Computed values

Within r2SCAN, HfTiAu₄ (#123) is found to have an EFG Vzz (Hf) of -4.50 ×10²¹ V/m², an EFG asymmetry (Hf) of 0.00, an abs(CQ) for Hf of 367 MHz, a maximum hafnium nuclear quadrupole resonance (NQR) frequency of 78.6 MHz, an EFG Vzz (Ti) of 1.17 ×10²¹ V/m² and an EFG asymmetry (Ti) of 0.00.